Computed values

orthorhombic TaPt2Zn2 [Cmmm, no. 65] | r²SCAN | Ta-5d N(EF) per eV per Ta atom 0.72 | Pt-5d N(EF) per eV per Pt atom 0.21 | Zn-3d N(EF) per eV per Zn atom 0.006
hexagonal Sr5Bi3 [P6_3/mcm, no. 193] | r2SCAN+rVV10, with independent particles | Im(ñ) of the film at 193 nm 1.59 | film refractive index at 193 nm 0.97 | film thickness required to reach an optical density of 3 at 193 nm 71 nm
GaP (110) on Ga2AsP (100) [zincblende (110)] | r2SCAN+rVV10 (remark: not checked against measurements) | Ev(GaP) - Ev(Ga2AsP) -0.33 eV | Ec(GaP) - Ec(Ga2AsP) 0.06 eV
tetragonal Hf3Pd12Ag [P4/mmm, no. 123] | r²SCAN | principal component of the electric field gradient at the silver site 1.52 ×10²¹ V/m² | Ag quadrupolar asymmetry parameter ηQ 0.00
orthorhombic Pr6N3S4Br(103) [Pnma, no. 62], terminated by Br (out of SBr) over PrS, PrBr, S, S (out of SBr) and S, from the bulk band edges | HSE06 (remark: 4f levels left out) | surface EA 3.39 eV
monoclinic PaSn2Br8 [C2/m, no. 12] | r2SCAN+rVV10 | hull distance 60 meV atom⁻¹ | atomisation energy per atom 3.49 eV/atom | theoretical density 4.75 g/cm3 | DFT+SOC formation energy -1.154 eV/atom
tetragonal SrCaO2 [I4_1/amd, no. 141], Li(Ca) | r2SCAN with HSE06 band edges | full width at half maximum of the emission band at 300 K for electron capture at charge 0 0.55 eV
HgSn2I4 [R-3m] | r2SCAN+rVV10 shifted to the HSE06 gap | calculated absorption onset relative to the band gap 0.33 eV | direct optical absorption onset E_onset at 10 μm⁻¹ 2.89 eV | α_direct at λ = 589 nm 0.25 per μm | limiting efficiency of a 0.5-micrometre-thick solar cell based on the direct absorption spectrum 14.6 %
NbPd3 (001) deposited on Ag (100) | r2SCAN+rVV10 | separation work 2.91 J m⁻² | shortest nearest-neighbor distance across the interface 2.67 Å | work function difference (NbPd3 minus Ag) 0.462 eV
GeSb2Te4 [R3m], Sb on Ge's site, in the growth that favours it most | r2SCAN+rVV10 with HSE06 band edges (remark: further charges may be stable) | energy of formation for net charge +1 with the electron chemical potential at the VBM 0.04 eV | energy of formation for net charge 0 with the electron chemical potential at the VBM 0.44 eV
Zn2Si2AsP3 [C2], electrons | HSE06 + spin-orbit coupling | (S²σ/τ)_max at T = 300 K 9.5 ×10¹⁰ W/(m K² s) | (S²σ/τ)_max at T = 600 K 26 ×10¹⁰ W/(m K² s) | (S²σ/τ)_max at T = 900 K 50 ×10¹⁰ W/(m K² s)
orthorhombic Zn3Sn2O7 [Cmc2_1, no. 36] | HSE06 | calculated direct gap Eg^dir 2.99 eV | calculated Eg (with SOC) 2.99 eV
orthorhombic calcium ferrate(IV), neutral Vac(Ca), calcium-rich environment | r2SCAN+U | formation energy before relaxation 10.13 eV | net moment change -2 μB
SrSn4 [Cmcm], (150) surface, ending in SrSn over 6 Sn | r²SCAN | surface energy γ 0.40 J m⁻²
Mn2Fe2HfZrSi4 [C222] | AM05 | mean density of states in a window of roughly ±0.2 eV centred on EF 0.732 states/eV per atom | spin polarisation in the vicinity of the Fermi level -31.46 % | largest local magnetic moment (spin contribution) 2.266 μB
orthorhombic Ir5Ga3 [Cmmm, no. 65] | r²SCAN | absorption cross section per unit volume of a small sphere in water from 400 to 700 nm 13 μm²/μm³ | absorption cross section per unit volume of a small sphere in water from 700 to 1350 nm 4.6 μm²/μm³